Calculated properties

Mn4Fe [I4/m, No. 87] by PBEsol -> unit cell volume 105.6 Å³, number of atoms in the cell 10
dysprosium oxytelluride (Dy2O2Te) [C2/c, No. 15] by r²SCAN -> unit-cell volume 384.0 Å³, number of formula units Z 4
CuAuHg2 [P4/mmm, No. 123] by rev-vdW-DF2 -> unit cell volume 73.76 Å³, number of formula units Z 1
AgS [C2/m, No. 12] by r²SCAN-L -> cell volume V (8 atoms) 157.5 Å³
ZnNi2FeC [P4/mmm, No. 123] by r²SCAN -> volume of the unit cell (5 atoms) 53.25 Å³
SnIn2Se [I-42d, No. 122] by PET-OMAD-S (machine-learned potential) -> unit-cell volume (16 atoms) 518.9 Å³
WC-type NbN [P-6m2] by PBEsol -> volume of the conventional unit cell 21.32 Å³, number of formula units Z 1
CuCdO2 [I-42d, No. 122] by r²SCAN -> cell volume 217.4 Å³, number of atoms in the cell 16